DFT results

a-Al₀.₆Zr₀.₄O₁.₇/monolayer MoSe₂ interface
functional: r²SCAN
remark: a learned potential made the glass; this method failed its lab check
insulator mass density ρ: 4.009 g/cm3
ε_∞ of the gate dielectric: 3.429

a-TiZrO₄/4H-SiC interface
functional: r²SCAN
remark: a learned potential made the glass
insulator mass density ρ: 4.289 g/cm3
ε_∞ of the gate dielectric: 4.565

a-Hf₀.₇Nb₀.₃O₁.₅₆N₀.₃₉/SiGe₃ interface
functional: r²SCAN
remark: a learned potential made the glass; this method failed its lab check
insulator mass density ρ: 7.808 g/cm3
ε_∞ of the gate dielectric: 4.992

a-Ga₀.₅Ge₀.₅O₁.₅N₀.₁₇/4H-SiC interface
functional: r²SCAN
remark: a learned potential made the glass
insulator mass density ρ: 4.150 g/cm3